Formula, Space group, Case, Theory, Remark, net magnetic moment μ [μB/atom]
RbMn₅Se₈, "C2/m, #12", -, DFT (r2SCAN), -, 1.43
Ni₅Pd₄Cu₂, "P-1, #2", -, DFT (r2SCAN), -, 0.43
Sc4V2O9, P-3c1, -, r²SCAN+U, -, 0.00
RhMn₃Ag₂, "Pm, #6", -, GAM, -, 0.66
MgSb₂SiTe₆, "R-3m, #166", -, r²SCAN+rVV10, -, 0.00
SrCa₂GeI₂, "F222, #22", -, r²SCAN+rVV10, -, 0.00
Li16Cu5Ge5Te3, R3m, -, DFT (r2SCAN), -, 0.00
Sc₃CoRu₂, "Cmmm, #65", -, DFT (r2SCAN), -, 0.00
FeO, C2/c, -, hybrid DFT (HSE06), -, 0.00
EuYbH2Br2, P4mm, -, DFT (r2SCAN), -, 1.17
Nb₂Fe₃Ir, "P6₃/mmc, #194", -, DFT (r2SCAN), -, 0.00
trirutile Cr₂TeO₆, -, -, hybrid DFT (HSE06), -, 0.67
FeNiAs, "P-62m, #189", -, PBEsol+SOC, -, 0.46
UNiP2, P4/nmm, -, PBEsol+SOC, -, 0.23
EuGa, C2/m, -, DFT (r2SCAN), -, 0.00
W₃Mn, "Cmmm, #65", -, DFT-LDA, -, 0.37
Mo₂SiO₇, "P4/mbm, #127", -, r²SCAN+rVV10, -, 0.20
elpasolite Cs₂NaGdBr₆, -, -, DFT (r2SCAN), the magnetic order is undecided, 0.70
KHgCrCl₆, "P-31c, #163", -, r²SCAN+U+rVV10, -, 0.00
Li3Ga2, R-3m, -, DFT (r2SCAN), -, 0.00
SrB₂S₄, "R-3, #148", -, DFT (r2SCAN), -, 0.00
SrAg2NiF6, P21/c, -, r²SCAN+U, -, 0.20
Pd19Pt2Au6O30, Cmmm, -, DFT (r2SCAN), -, 0.00
Co2Ir3Pt2, Cmmm, -, DFT (r2SCAN), -, 0.00
NaCuCo₂F₈, "Cmmm, #65", -, r²SCAN+U, -, 0.39
PuPtHg, "Cmcm, #63", -, DFT (r2SCAN), -, 0.00
Ag₃F₅, "C2/m, #12", -, DFT (r2SCAN), -, 0.12
Sr₂₃Sn₄VO₃₂, "Cmmm, #65", -, r²SCANh, the magnetic order is undecided, 0.05
Sc₂Ti₃Si₄, "P2₁/c, #14", -, DFT (r2SCAN), -, 0.00
Co₂BPSe₆, "P1, #1", -, r²SCAN+rVV10, -, 0.00
Co₂GaGe, "Fm-3m, #225", uniaxially strained by +2.25% along [111], DFT-LDA, -, 0.22
CrSnV₃Te₈, "R3m, #160", -, r²SCAN+rVV10, -, 0.67